| formula | space group | theory | result |
|---|---|---|---|
| La2MnNi3P4 | P-4m2, #115 | r2SCAN | energy above hull 38 meV/atom; cohesive energy 4.91 eV/atom; states at Fermi level 0.34 per eV per atom; unenhanced Sommerfeld coefficient 8.1 mJ/(mol K²); density 6.57 g/cm³ |
| Sr2PdPt3Sn4 | P-4m2 | r2SCAN | energy above hull 0.0 meV/atom; cohesive energy 4.62 eV/atom; states at Fermi level 0.43 per eV per atom; unenhanced Sommerfeld coefficient 10.0 mJ/(mol K²); density 9.61 g/cm³; formation energy with spin-orbit coupling -0.821 eV/atom |
| Ca3RhN3 | P63/m, #176 | r2SCAN | energy above hull 53 meV/atom; cohesive energy 4.47 eV/atom; states at Fermi level 0.53 per eV per atom; unenhanced Sommerfeld coefficient 8.68 mJ/(mol K²); density 3.87 g/cm³ |
| CaPt2AlSn | P4/nmm, #129 | r2SCAN | energy above hull 118 meV/atom; cohesive energy 4.99 eV/atom; states at Fermi level 0.53 per eV per atom; unenhanced Sommerfeld coefficient 6.30 mJ/(mol K²); density 9.44 g/cm³; formation energy with spin-orbit coupling -0.905 eV/atom |
| CrSb2F | I4/mmm, #139 | r2SCAN | energy above hull 594 meV/atom; cohesive energy 2.85 eV/atom; states at Fermi level 0.22 per eV per atom; unenhanced Sommerfeld coefficient 2.04 mJ/(mol K²); density 7.15 g/cm³; formation energy with spin-orbit coupling -0.491 eV/atom |
| Y3SnS6 | Cmc21, #36 | r2SCAN | energy above hull 68 meV/atom; cohesive energy 5.20 eV/atom; states at Fermi level 0.12 per eV per atom; unenhanced Sommerfeld coefficient 2.8 mJ/(mol K²); density 4.07 g/cm³; formation energy with spin-orbit coupling -1.860 eV/atom |
| Pd6Cu5Si | Cmmm, #65 | r2SCAN | energy above hull 0.0 meV/atom; cohesive energy 4.35 eV/atom; states at Fermi level 0.19 per eV per atom; unenhanced Sommerfeld coefficient 5.3 mJ/(mol K²); density 10.34 g/cm³ |
| Ta2FeCo3 | R-3m, #166 | r2SCAN | energy above hull 109 meV/atom; cohesive energy 5.89 eV/atom; states at Fermi level 0.92 per eV per atom; unenhanced Sommerfeld coefficient 13.08 mJ/(mol K²); density 12.6 g/cm³; formation energy with spin-orbit coupling -0.105 eV/atom |